Calculated properties

| Formula | Symmetry | Theory | Result |
|---|---|---|---|
| Ba2MgNpO6 | Fm-3m | r2SCAN | unit cell volume 583.2 Å³; number of atoms in the cell 40 |
| trigonal Al1 As1 Ga1 Sb1 | P3m1 | LDA | unit cell volume 202.8 Å³; number of formula units Z 2 |
| rhombohedral zinc lanthanum bismuth oxide Zn2LaBiO6 | R-3 | PBEsol | unit cell volume (hexagonal axes, 30 atoms) 425.1 Å³ |
| L12 MnNi3 | - | PBEsol | unit cell volume 43.05 Å³; number of formula units Z 1; volume per atom 10.76 Å³ |
| CsSi2(NH)(NH2)N2 | P21 | r2SCAN+rVV10 | unit cell volume 233.0 Å³; number of formula units Z 2 |
| RbYS2 | R3m | HSE06 | unit cell volume (hexagonal axes, Z = 3) 329.4 Å³ |
| orthorhombic intermetallic TiTa2WAl8 | Imm2 | PET-OMAD-S (machine-learned potential) | unit cell volume (24 atoms) 371.9 Å³ |
| MoRu | P-6m2 | vdW-DF-cx | unit cell volume 28.94 Å³; number of atoms in the cell 2; volume per atom 14.47 Å³ |
| orthorhombic gadolinium osmium germanide Gd3Os2Ge3 | Cmcm | PBE+U | unit cell volume 667.5 Å³; number of formula units Z 4 |
| cubic intermetallic V6PtAl | Pm-3 | r2SCAN+SOC | unit cell volume (Z = 1) 108.9 Å³ |
| hexagonal indium monotelluride | P63/mmc | r2SCAN+rVV10 | unit cell volume 287.4 Å³; number of formula units Z 4; volume per atom 35.93 Å³ |
| orthorhombic intermetallic Ta4NbMo2 | Cmmm | r2SCAN+SOC | unit cell volume (Z = 2) 248.5 Å³ |
| Cd7Al | P4/mmm | PET-OMat-S (machine-learned potential) | unit cell volume (8 atoms) 177.1 Å³ |
| triclinic C22H8S6 | P-1 | PBEsol+D3(BJ) | unit cell volume (72 atoms) 810.7 Å³ |
| BaCuSiTe3 | Pc | r2SCAN | unit cell volume 769.7 Å³; number of formula units Z 4 |
| L11 PdAg | R-3m | r2SCAN | unit cell volume (hexagonal axes) 95.70 Å³; number of formula units Z 3 |